DFT results

Compound  Symmetry  System  lab value  Method  Result
Hf₂TlC MAX phase  -  -  -  r2SCAN meta-GGA  per-axis rms displacement of Hf atoms from equilibrium at 298 K 0.055 Å; per-axis rms displacement of Tl atoms from equilibrium at 298 K 0.082 Å; per-axis rms displacement of C atoms from equilibrium at 298 K 0.065 Å
Au₆InSn  P4/mmm, tetragonal  -  -  r2SCAN meta-GGA  Drude plasma energy ħΩ_p 6.44 eV; root-mean-square Fermi velocity 9.93 ×10⁵ m/s; ρ0 × λ 12.4 ×10⁻¹⁶ Ω m²; lowest free-carrier plasma energy 5.91 eV; maximum plasma frequency 6.70 eV; ρλ product along the best axis 11.6 ×10⁻¹⁶ Ω m²
PbSnTe2  R-3m  electrons  -  HSE06+SOC  thermoelectric power (TEP) at room temperature with doping of 1e+18 per cubic centimetre -184 μV K⁻¹; thermoelectric power (TEP) at room temperature with doping of 1e+19 per cubic centimetre -92 μV K⁻¹; thermoelectric power (TEP) at room temperature with doping of 1e+20 per cubic centimetre -52 μV K⁻¹
CaRh₂As₂  I4/mmm, tetragonal  -  -  r2SCAN meta-GGA  E_form -0.8 eV/atom
scheelite SrWO4  I41/a  -  static permittivity 8.1 (scheelite, ceramic, microwave frequency)  HSE06+D3  εs 9
Al₅C₃N  P6₃/mmc, hexagonal  -  -  r2SCAN meta-GGA  pressure coefficient of the highest-frequency mode 5.5 cm-1/GPa; mode Grüneisen parameter γ of the highest optical phonon 1.16; minimum Grüneisen coefficient of vibrational modes with wavenumbers of at least 50 cm-1 0.1; K 180 GPa
LaPt₃P  I4mm, tetragonal  -  -  r2SCAN meta-GGA  first-neighbor distance r(Pt–P) 2.30 Å; first-neighbor distance r(La–Pt) 3.02 Å
CaNi₅  P6/mmm, hexagonal  (112̄0)-oriented surface, non-spin-polarized  -  r2SCAN meta-GGA  electron work function 3.9 eV
LaYPd₂As₂  P3̄m1, trigonal  (0001)-oriented surface, terminated by half a plane of La, with As beneath  -  r2SCAN meta-GGA  surface formation energy 1.3 J/m^2
SrCaO2  R-3m  -2% biaxial strain in the (0001) plane  -  r²SCANh  theoretical lowest direct band-gap energy E_dir 4.908 eV
Ag₂O₃  Fdd2, orthorhombic  -  -  r2SCAN meta-GGA  energy offset between the first and second valence bands 0.04 eV
TaNbNiPt  P4mm, tetragonal  -  -  r2SCAN meta-GGA  first-neighbor distance r(Nb–Ni) 2.60 Å; first-neighbor distance r(Ta–Pt) 2.69 Å
MgZnS2  P-4m2  at 300 K  -  r2SCAN meta-GGA  single-grain lattice thermal conductivity κl (a axis, 100 nm grain) 10 W/m·K; κL ∥ b (within one 100 nm grain) 10 W/m·K; lattice thermal conductivity along the c axis within a single 100 nm grain 6.0 W/m·K
KC6HO4Cl2·2H2O  P21/c  (10-1) surface, ending in H over O (out of CO), H (out of CHO2), KHO (out of KHOCl), Cl (out of KHOCl), H, CO, CHO2, CH2OCl, C, C2O, C2O, C, CH2OCl, CO2 (out of CHO2), C (out of CO) and KHOCl, from the bulk band edges  -  r²SCAN+rVV10  surface electron affinity 4.3 eV
LiTl₂PSe₄  I4̄, tetragonal  -  -  r²SCAN+rVV10  V/N 27 Å³/atom
Y₃Ga₄Al₂  C2/m, monoclinic  -  -  r2SCAN meta-GGA  real part of the dielectric constant at a wavelength of 633 nm 7.1; imaginary permittivity ε″ at 633 nm 13